Computed values

Sb₄AsN₃₅ (P1) by r2SCAN+rVV10 -> volume of the unit cell (40 atoms) 590.0 Å³
Rh₃Ru (Pmmm) by DFT (PBEsol) -> volume of the unit cell (Z = 1) 53.81 Å³
SnGaYSi (P4/mmm) by HISS -> volume of the unit cell 167.0 Å³, number of formula units Z 2
CuRuLaB₂ (I4̄m2) by HSE12s -> volume of the unit cell 145.3 Å³, number of atoms in the cell 10
PbSnNb (Cc) by DFT (r2SCAN) -> volume of the unit cell (Z = 8) 562.3 Å³, volume per atom 23.43 Å³
AlMoFe₂ (Fm3̄m) by DFT (r2SCAN) -> volume of the unit cell 207.5 Å³, number of formula units Z 4
Sn₃GeS₇Se (P3m1) by PET-OMAD-S+D3(BJ) (machine-learned potential) -> volume of the unit cell (12 atoms) 246.8 Å³, volume per atom 20.57 Å³
half-Heusler AlLiGe by DFT (r2SCAN) -> volume of the unit cell (Z = 4) 212.8 Å³
In₃Au₃Ni₄ (P2/m) by MS1 -> volume of the unit cell 163.6 Å³, number of atoms in the cell 10, volume per atom 16.36 Å³
Zn₃CdS₃Se (R3m) by DFT (PBEsol) -> volume of the unit cell (hexagonal axes) 511.2 Å³, number of formula units Z 3
Sn₃SiGe₄ (Amm2) by optB88-vdW -> volume of the unit cell (16 atoms) 457.2 Å³
IrBa₂ (Fm3̄m) by DFT (PBE) -> volume of the unit cell 421.6 Å³, number of formula units Z 4, volume per atom 35.13 Å³
CoK₂IO₆ (I4/mmm) by r2SCAN+rVV10 -> volume of the unit cell (Z = 2) 242.4 Å³
Al8As7Sb (R3) by DFT (PBEsol) -> volume of the unit cell (hexagonal axes) 1037 Å³, number of formula units Z 3
indium sesquioxide (In₂O₃) (P3̄m1) by r2SCAN+rVV10 -> volume of the unit cell 61.00 Å³, number of atoms in the cell 5
VZr₂TiN₄ (P4mm) by DFT (PBE) -> volume of the unit cell 87.24 Å³, number of formula units Z 1, volume per atom 10.90 Å³
SnMoSe₄ (Imma) by MACE-MPA-0 (machine-learned potential) -> volume of the unit cell 623.6 Å³, number of formula units Z 4, volume per atom 25.98 Å³
rutile-type ruthenium oxide by DFT (r2SCAN) -> volume of the unit cell (6 atoms) 62.35 Å³
SnZnS2 (C2) by DFT (PBEsol) -> volume of the unit cell 176.8 Å³, number of atoms in the cell 8
Sn₂ZnMg₃O₈ (P3̄m1) by r2SCAN+rVV10 -> volume of the unit cell 166.3 Å³, number of formula units Z 1
CsRbBr₂ (R3̄m) by DFT (LDA) -> volume of the unit cell (hexagonal axes) 480.9 Å³, number of formula units Z 3
Ga3P2Sb (P-4m2) by hybrid DFT (HSE06) -> volume of the unit cell (Z = 2) 276.0 Å³, volume per atom 23.00 Å³
Zn₃Hg₂SeS₂Te₂ (Cm) by Stillinger-Weber (force field) -> volume of the unit cell 515.4 Å³, number of atoms in the cell 20, volume per atom 25.77 Å³
Zn₆Ir₃Mg₂ (C2/m) by DFT (r2SCAN) -> volume of the unit cell (Z = 2) 312.7 Å³
cubic CdO2 (Pa-3) by PET-MAD-S 1.6 (machine-learned potential) -> volume of the unit cell 149.5 Å³, number of atoms in the cell 12
Fe₂MgB₂ (I4/mmm) by DFT (PBE) (remark: not the ground state) -> volume of the unit cell 100.1 Å³, number of formula units Z 2
HfBeTe (Cmcm) by DFT (r2SCAN) -> volume of the unit cell (Z = 4) 248.9 Å³
Ta₃N₂ (P31m) by DFT (r2SCAN) -> volume of the unit cell (75 atoms) 921.7 Å³
V3Ru4Zn (R-3m) by PET-OMat-S (machine-learned potential) -> volume of the unit cell (hexagonal axes) 325.8 Å³, number of formula units Z 3
HfSi₃ (Cmcm) by DFT (r2SCAN) -> volume of the unit cell 258.2 Å³, number of atoms in the cell 16
rutile titania (P4₂/mnm) by PET-OMAD-S+D3(BJ) (machine-learned potential) -> volume of the unit cell (Z = 2) 60.94 Å³
Rb2ZnO2 (Cmcm) by r2SCAN+rVV10 -> volume of the unit cell (20 atoms) 417.4 Å³